FeI4Li2 (space group Pnma) | a learned potential, on slabs that it relaxed and DFT didn't | ⟨γ⟩_Wulff (MLIP-relaxed slabs, not DFT-relaxed): 0.18 J m-2 | area fraction of the dominant facet family in the Wulff shape (MLIP-relaxed slabs, no DFT relaxation): 42 % | flatness of the Wulff construction from slabs optimized with a machine-learned interatomic potential and not with DFT: 1.28 | elongation of the equilibrium crystal shape from slabs relaxed with a machine-learned potential rather than DFT: 1.02 | Wulff shape sphericity (MLIP-relaxed slabs, no DFT relaxation): 0.91